Computed values

MgZnSc3AlO8 [R3m]
functional: rigid-ion Morse (force field)
volume of the unit cell (hexagonal axes, 42 atoms): 476.3 Å³
volume per atom: 11.34 Å³